When Ta5S8 (space group C2/m) is calculated with r2SCAN+D3(BJ), the mean layer spacing is 12.42 Å.
We ran r2SCAN+D3(BJ) on VSn3SSe7 (space group Pm, no. 6) and found that its mean layer spacing is 6.117 Å.